Calculated properties

| crystal | space group | theory | remark | result |
|---|---|---|---|---|
| bismuth scandium oxide | #148 | r²SCAN | - | second-order elastic constant C15 7.0 GPa |
| Mg₂TaIr₃ | #65 | r²SCAN | - | second-order elastic constant C44 121 GPa; second-order elastic constant C55 121 GPa; second-order elastic constant C66 60.6 GPa |
| LaAg4Sn2 | P42/mnm | r²SCAN | elastically unstable | second-order elastic constant C11 64.8 GPa; second-order elastic constant C12 103 GPa; second-order elastic constant C13 59.8 GPa; second-order elastic constant C33 119 GPa; second-order elastic constant C44 28.9 GPa; second-order elastic constant C66 30.3 GPa |
| MoMn₃B₄ | #6 | r²SCAN | - | second-order elastic constant C44 219 GPa; second-order elastic constant C55 165 GPa; second-order elastic constant C66 206 GPa; second-order elastic constant C15 -9.1 GPa; second-order elastic constant C25 1.1 GPa; second-order elastic constant C35 -16.3 GPa |
| Sr₂RhPdGa₄ | #38 | r²SCAN | - | second-order elastic constant C11 96.6 GPa; second-order elastic constant C12 68.2 GPa; second-order elastic constant C13 31.8 GPa; second-order elastic constant C22 126 GPa; second-order elastic constant C23 32.5 GPa; second-order elastic constant C33 74.9 GPa |
| PdSnSe₃ | #12 | r²SCAN+rVV10 | - | second-order elastic constant C11 32.7 GPa; second-order elastic constant C12 11.6 GPa; second-order elastic constant C13 13.5 GPa; second-order elastic constant C22 120 GPa; second-order elastic constant C23 21.2 GPa; second-order elastic constant C33 37.7 GPa |
| TaPd9Ga2 | P4/mmm | r²SCAN | - | second-order elastic constant C11 247 GPa; second-order elastic constant C12 163 GPa; second-order elastic constant C13 154 GPa; second-order elastic constant C33 233 GPa; second-order elastic constant C44 90.9 GPa; second-order elastic constant C66 97.2 GPa |
| Ca₈Pt₂Ag | #8 | r²SCAN | - | second-order elastic constant C11 53.5 GPa; second-order elastic constant C12 17.8 GPa; second-order elastic constant C13 18.7 GPa; second-order elastic constant C22 57.9 GPa; second-order elastic constant C23 17.1 GPa; second-order elastic constant C33 38.5 GPa |
| MnGeO | #1 | r²SCAN | - | second-order elastic constant C44 33.0 GPa; second-order elastic constant C55 30.2 GPa; second-order elastic constant C66 26.0 GPa; second-order elastic constant C14 6.6 GPa; second-order elastic constant C15 -1.2 GPa; second-order elastic constant C16 -0.8 GPa |
| Bi3TeS2 | P-3m1 | r²SCAN+rVV10 | - | second-order elastic constant C11 82.8 GPa; second-order elastic constant C12 26.9 GPa; second-order elastic constant C13 22.5 GPa; second-order elastic constant C33 29.5 GPa; second-order elastic constant C44 17.7 GPa; second-order elastic constant C14 10.5 GPa |
| AuGe | P63/mmc | r²SCAN | - | second-order elastic constant C11 118 GPa; second-order elastic constant C12 92.3 GPa; second-order elastic constant C13 74.8 GPa; second-order elastic constant C33 185 GPa; second-order elastic constant C44 18.3 GPa |
| Sr₂Ni₄InAs₃ | #115 | r²SCAN | - | second-order elastic constant C11 151 GPa; second-order elastic constant C12 57.9 GPa; second-order elastic constant C13 77.2 GPa; second-order elastic constant C33 142 GPa; second-order elastic constant C66 41.7 GPa |